Calculated properties

## ScV2Ga4 in I4/mmm, at 8 GPa
PBEsol+DMFT results
electronic specific heat coefficient: 10.381 mJ/(mol K²)

## Y4Rh7Sb6 in Im-3m
DFT (r2SCAN) results
formation energy relative to the convex hull: 0.0 meV per atom
atomization energy per atom: 5.07 eV per atom
DOS at E_F: 0.47 per eV per atom
band value of the electronic specific heat coefficient: 18.7 mJ/(mol K²)
mass per unit volume: 8.97 g cm⁻³
formation energy per atom including spin-orbit coupling: -0.954 eV per atom

## CoRu2B2 in P4/mbm, no. 127
DFT (r2SCAN) results
formation energy relative to the convex hull: 103 meV per atom
atomization energy per atom: 6.12 eV per atom
DOS at E_F: 0.52 per eV per atom
band value of the electronic specific heat coefficient: 6.15 mJ/(mol K²)
mass per unit volume: 9.75 g cm⁻³

## Sc2Cu6Al5 in Pm-3, no. 200
DFT (r2SCAN) results
formation energy relative to the convex hull: 0.0 meV per atom
atomization energy per atom: 4.21 eV per atom
DOS at E_F: 0.34 per eV per atom
band value of the electronic specific heat coefficient: 10.3 mJ/(mol K²)
mass per unit volume: 5.42 g cm⁻³

## ThCr2Si2-type SmCo2P2, [001] axis strained uniaxially by -0.8%
PBEsol+DMFT results
electronic specific heat coefficient: 33.595 mJ/(mol K²)

## TaVTi4Ga2 in I4/mmm, no. 139, +2% equibiaxial strain in (001)
PBEsol+DMFT results
electronic specific heat coefficient: 66.688 mJ/(mol K²)

## BaSn2O3 in Cmcm, no. 63
DFT (r2SCAN) results
vibrational entropy S_vib at T = 50 K: 31.2 J/(mol K)
vibrational entropy S_vib at T = 100 K: 73.8 J/(mol K)
vibrational entropy S_vib at T = 200 K: 140.4 J/(mol K)
vibrational entropy S_vib at T = 298 K: 189.0 J/(mol K)
vibrational entropy S_vib at T = 600 K: 285.0 J/(mol K)
vibrational entropy S_vib at T = 1000 K: 359.4 J/(mol K)

## UPu2Cl8 in C2/m
r2SCAN+rVV10 results
formation energy relative to the convex hull: 52 meV per atom
atomization energy per atom: 4.57 eV per atom
DOS at E_F: 0.83 per eV per atom
band value of the electronic specific heat coefficient: 21.6 mJ/(mol K²)
mass per unit volume: 6.33 g cm⁻³

## Li3La2AlSn4 in P-4m2
DFT (r2SCAN) results
formation energy relative to the convex hull: 0.0 meV per atom
atomization energy per atom: 3.58 eV per atom
DOS at E_F: 0.09 per eV per atom
band value of the electronic specific heat coefficient: 2.1 mJ/(mol K²)
mass per unit volume: 5.69 g cm⁻³
formation energy per atom including spin-orbit coupling: -0.655 eV per atom

## Nb2PdSe4 in C2/m, no. 12
PBEsol+DMFT results
electronic specific heat coefficient: 11.676 mJ/(mol K²)

## Ba2BiS3 in Immm, no. 71
r2SCAN+rVV10 results
formation energy relative to the convex hull: 73 meV per atom
atomization energy per atom: 4.41 eV per atom
DOS at E_F: 0.09 per eV per atom
band value of the electronic specific heat coefficient: 1.26 mJ/(mol K²)
mass per unit volume: 5.36 g cm⁻³
formation energy per atom including spin-orbit coupling: -1.673 eV per atom

## Sc2Co3Ga in P63/mmc, (10-10) surface, 8.6 Å film
PBEsol+DMFT results
electronic specific heat coefficient: 34.554 mJ/(mol K²)

## Sr4N2F5 in Immm, no. 71
DFT (r2SCAN) results
formation energy relative to the convex hull: 107 meV per atom
atomization energy per atom: 4.93 eV per atom
DOS at E_F: 0.15 per eV per atom
band value of the electronic specific heat coefficient: 3.8 mJ/(mol K²)
mass per unit volume: 4.12 g cm⁻³

## Ag7Au3Al in P3m1, no. 156
DFT (r2SCAN) results
formation energy relative to the convex hull: 98 meV per atom
atomization energy per atom: 3.11 eV per atom
DOS at E_F: 0.31 per eV per atom
band value of the electronic specific heat coefficient: 7.9 mJ/(mol K²)
mass per unit volume: 11.47 g cm⁻³
formation energy per atom including spin-orbit coupling: -0.022 eV per atom

## CsYZnTe3 in Cmcm
r2SCAN+rVV10 results
C_V,m at 50 K: 81.6 J/(mol K)
C_V,m at 100 K: 123.6 J/(mol K)
C_V,m at 200 K: 142.2 J/(mol K)
C_V,m at 298 K: 146.4 J/(mol K)
C_V,m at 600 K: 148.8 J/(mol K)
C_V,m at 1000 K: 149.4 J/(mol K)

## LaZrIr in P4/nmm, no. 129
DFT (r2SCAN) results
formation energy relative to the convex hull: 0.0 meV per atom
atomization energy per atom: 6.34 eV per atom
DOS at E_F: 1.10 per eV per atom
band value of the electronic specific heat coefficient: 7.80 mJ/(mol K²)
mass per unit volume: 9.40 g cm⁻³
formation energy per atom including spin-orbit coupling: -0.756 eV per atom

## Sc3ZnO in Pm-3m, no. 221
r2SCAN, harmonic results
first phonon band gap edge ratio from r2SCAN (upper/lower, 1 when there is no gap): 1.15
r2SCAN ZPE: 45.0 meV per atom
vib. entropy (298 K, r2SCAN): 131.5 J/(mol K)

## YPdRuO5 in P21/c, no. 14
PET-OMat, harmonic, on a structure that the potential relaxed and DFT didn't results
upper edge divided by lower edge of the lowest-frequency gap in the phonon spectrum computed with a machine-learning force field (1 without a gap): 1.02
E_ZP (ML potential): 59.7 meV per atom
harmonic lattice entropy at 298 K from ML force field phonons: 169.6 J/(mol K)

## LaPd4Ag2 in I4/mmm, no. 139
DFT (r2SCAN) results
formation energy relative to the convex hull: 43 meV per atom
atomization energy per atom: 4.19 eV per atom
DOS at E_F: 0.41 per eV per atom
band value of the electronic specific heat coefficient: 6.72 mJ/(mol K²)
mass per unit volume: 10.15 g cm⁻³

## ScMgAg2 in Fm-3m, no. 225
DFT (r2SCAN) results
formation energy relative to the convex hull: 0.0 meV per atom
atomization energy per atom: 3.13 eV per atom
DOS at E_F: 0.61 per eV per atom
band value of the electronic specific heat coefficient: 5.72 mJ/(mol K²)
mass per unit volume: 6.26 g cm⁻³

## SiO2-MgO glass (36 mol% MgO, balance SiO2)
r2SCAN+rVV10 results
remark: a learned potential made the glass
S_vib(300 K): 1.77 k_B per atom
ZPE: 95.6 meV per atom

## Mn7Pd9 in I4/mmm, no. 139
DFT (r2SCAN) results
specific heat capacity at 300 K: 0.292 J/(g K)
electronic contribution to the heat capacity: 3 J/(mol K)

## Ca3AsP in P21/c, no. 14
r2SCAN+rVV10 results
C_V,m at 50 K: 31.0 J/(mol K)
C_V,m at 100 K: 76.5 J/(mol K)
C_V,m at 200 K: 108.5 J/(mol K)
C_V,m at 298 K: 117.0 J/(mol K)
C_V,m at 600 K: 122.5 J/(mol K)
C_V,m at 1000 K: 124.0 J/(mol K)

## Mg4AgPt3Sb4 in P-43m
PET-OMAD-S (machine-learned potential) results
orientation-averaged linear thermal expansion coefficient α_L(300 K): 12.53 10⁻⁶/K
Grüneisen parameter at 300 K: 1.684
constant-pressure heat capacity (Cp) at 300 K: 290.6 J/(mol K)
entropy at 298.15 K: 446.8 J/(mol K)